Simulation summary

Li4TiSnO6 (space group C2) by r2SCAN → distance to the next valence band 0.03 eV
diamond cubic Si (space group Fd-3m), As on Si's site next to In on Si's site by HSE06 → binding energy (positive if they attract) (Fermi level at the valence band's top) 0.67 eV, binding energy (positive if they attract) (Fermi level at mid-gap) 0.81 eV, binding energy (positive if they attract) (Fermi level at the conduction band's bottom) 0.81 eV, binding energy (positive if they attract) (between neutral defects) 1.81 eV
orthorhombic SrPF (space group Cmcm, #63) by r2SCAN → nearest neighbours (P–P) 2.26 Å, nearest neighbours (Sr–F) 2.48 Å
orthorhombic BaFe2OS2 (space group Pmmn, #59) by r2SCAN → bulk modulus 55 GPa
hexagonal ScMg2 (space group P6/mmm, #191) by r2SCAN → quadrupole coupling size (Mg) 5.88 MHz, highest NQR line (Mg) 1.76 MHz
hexagonal Hf3Ir2CuAl3(10-10) surface (space group P-62m, #189), d_slab = 18.6 Å by HSE06 → theoretical band gap 0.00 eV
hexagonal Fe6AlGe (space group P-6m2, #187), FM ordering by PBEsol → transverse speed of sound in a polycrystal 3.038 km/s, elastic Debye temperature 448.7 K
K2Cd3GeAs4 (space group Ibam) by r2SCAN → density 4.78 g/cm³, energy above competing phases 42 meV/atom, cohesive energy 2.39 eV/atom